First-principles data

Task: estimate the r2SCAN result for Ca2CrO4 (calcium chromium oxide) (space group #139).
Answer: density of electronic states g(E) within roughly 0.2 eV on either side of the Fermi level 0.341 states/eV per atom, spin polarization P close to the Fermi level 100 % and maximum spin magnetic moment on a single atom 1.709 μB

Task: estimate the r²SCAN+rVV10 result for P3221 SiO2(10-11) on Cmcm InI(010), fit 2.
Answer: smallest cross-interface atomic separation 2.14 Å

Q: What does r2SCAN give for the (010) surface of Ti2TaSn (space group Cmcm)?
A: The work function is 4.60 eV.

Task: estimate the r²SCAN with independent particles and HSE06's gap, where absorption reaches 1 per μm result for CuAu-ordered GaSb0.5As0.5 (gap: HSE06, wavelength: 589, thickness: 500).
Answer: absorption onset (α = 1 μm⁻¹) 0.83 eV

Task: estimate the HSE03 result for the (010) surface of Rb4IrO4 (space group C2/m) (6.5 Å film) (remark: doubtful: it includes the strain energy of another functional's geometry).
Answer: surface formation energy 0.42 J/m2

Task: estimate the r²SCAN shifted to the HSE06 gap result for CoAl2Cr3S8 (space group R3m).
Answer: computed onset energy in excess of the band gap E_g 0.05 eV, direct absorption onset at α = 10 μm⁻¹ 1.70 eV, 589 nm absorption coefficient due to k-conserving transitions 18 per μm and ideal solar cell efficiency η (thickness L = 0.5 μm, direct absorption) 31.4 %

Task: estimate the r²SCAN+rVV10 with HSE06 band edges result for F incorporated on the O sublattice (FO) in massicot (lead(II) oxide) (under the most favorable growth conditions for the defect) (remark: further charges may be stable).
Answer: E_f(q = +1, E_F = E_VBM) -1.80 eV and E_f(q = -1, E_F = E_VBM) 4.03 eV

Task: estimate the r2SCAN result for TiV6Al (space group Amm2).
Answer: resistivity–mean free path product along the worst axis 40.9 ×10⁻¹⁶ Ω m² and transport spin polarisation 44 %